First-principles data

r2SCAN gives AgNaKF6 [C2] an energy separation to the next valence band of the same spin of 1.12 eV and a separation of the valence-band edges of the two spin channels of 0.97 eV.
r²SCAN+U+rVV10 gives MnCs2GeBr6 [Fm-3m] an energy separation to the next valence band of the same spin of 0.33 eV.
r²SCAN+U predicts that CdInCrO4 [Imma] has an energy separation to the next valence band of the same spin of 0.00 eV.
r²SCAN+rVV10 gives PuAgKS3 [Cmcm] an energy separation to the next valence band of the same spin of 0.18 eV.
r²SCAN+U+rVV10 predicts that Mn2TlKCl6 [C2/c] has an energy separation to the next valence band of the same spin of 0.00 eV.
r²SCAN+U+rVV10 gives CrBa2KCl8 [P-1] an energy separation to the next valence band of the same spin of 0.00 eV.
r²SCAN+U+rVV10 predicts that MnHgK2Cl6 [P-1] has an energy separation to the next valence band of the same spin of 0.49 eV.
r²SCAN+rVV10 predicts that CrPSe4 [P-1] has an energy separation to the next valence band of the same spin of 0.00 eV.
r2SCAN gives CmMnAsO [P4/nmm] an energy separation to the next valence band of the same spin of 0.00 eV.
r²SCAN+U+rVV10 gives (VO)2(SeO3)2·5H2O [C2/c] an energy separation to the next valence band of the same spin of 0.01 eV.
r2SCAN predicts that MnTiS3 [R-3] has an energy separation to the next valence band of the same spin of 0.00 eV.
r²SCAN+U+rVV10 gives Mn2Tl3LiCl8 [P-3m1] an energy separation to the next valence band of the same spin of 0.00 eV.
r2SCAN predicts that K2Cu3Zn(PO4)3F [P21/m] has an energy separation to the next valence band of the same spin of 0.00 eV.
r²SCAN+U+rVV10 predicts that Mn2Fr3Cl7 [I4/mmm] has an energy separation to the next valence band of the same spin of 0.00 eV.
r²SCAN+rVV10 predicts that C8H24FeGe4N2S10 [I-4] has an energy separation to the next valence band of the same spin of 0.82 eV.
r²SCAN+rVV10 predicts that NpSc2Cs3Te6 [C2/m] has an energy separation to the next valence band of the same spin of 0.14 eV.